Calculated properties

We ran DFT-PBEsol on Mg3Y (Pm-3m) and found that its lowest optical phonon frequency at Γ (imaginary shown as negative) is 160.3 cm⁻¹. When calcium manganite (Cmcm) is calculated with r2SCAN+U, the electron DOS mass m_de is 0.93 m₀, the effective conduction band density of states (300 K) is 2.2e+19 cm^-3, the energy offset of the next same-spin conduction band is 0.02 eV, the m_h is 1.5 m₀, the hole density-of-states effective mass is 2.2 m₀ and the VB effective density of states at 300 K is 8.1e+19 cm^-3. When a-Mo₇₀W₃₀ is calculated with DFT-r2SCAN (remark: a learned potential made the glass), the density ρ is 12.527 g/cm³, the average coordination number is 12.968, the average bond length is 2.889 angstrom and the per-atom formation energy is 0.347 eV atom⁻¹. When shandite-type Ni3Pb2Se2 (R-3m) is calculated with DFT-r2SCAN, the principal EFG component V_zz at the Ni site is -0.85 ×10²¹ V/m², the asymmetry parameter η of the Ni EFG tensor is 0.48, the abs(C_Q) for Ni is 3.33 MHz, the highest NQR transition frequency for Ni is 1.73 MHz, the principal EFG component V_zz at the Se site is -1.09 ×10²¹ V/m² and the asymmetry parameter η of the Se EFG tensor is 0.00. When CuBeAsO₄ (I-4) is calculated with DFT-r2SCAN, the principal EFG component V_zz at the O site is 12.9 ×10²¹ V/m², the asymmetry parameter η of the O EFG tensor is 0.41, the abs(C_Q) for O is 8.00 MHz and the highest NQR transition frequency for O is 2.33 MHz. We ran PBEsol+DMFT on MgCuZn₂O₄ (I-42m) (at a pressure of 2 GPa) and found that its largest persistent d-electron local moment in the paramagnet is 0.945 μB and its largest instantaneous d-electron local moment is 0.976 μB. We ran r2SCAN+rVV10 on C₃₅H₂₇N₃O₂ (C2) and found that its principal EFG component V_zz at the O site is 16.2 ×10²¹ V/m², its asymmetry parameter η of the O EFG tensor is 0.75, its abs(C_Q) for O is 10.0 MHz and its highest NQR transition frequency for O is 2.76 MHz. When Na4BiPu3S8 (R-3m) is calculated with DFT-r2SCAN, the CBM effective mass is 11.00 m₀. We ran DFT-r2SCAN on La₅RhAg₂ (Pnma) and found that its DOS at E_F is 1.06 per eV per atom. When the (001) face of LaPd₂Ga₂ (P4/nmm) (top layer Ga, then 2 Pd and, on the other side, top layer La, then Pd) is calculated with DFT-r2SCAN, the avg. surface energy γ_s is 1.26 J/m2 and the tensile surface stress averaged over both faces and all in-plane directions is 1.7 N/m. We ran DFT-r2SCAN on scandium monocarbide (I4/mmm) and found that its atomic volume is 14.0 Å³/atom. When SrInSn3 (Pnma) is calculated with DFT-r2SCAN, the mean Bader atomic volume of strontium is 22.3 Å3, the mean Bader atomic volume of indium is 27.7 Å3 and the mean Bader atomic volume of tin is 33.9 Å3.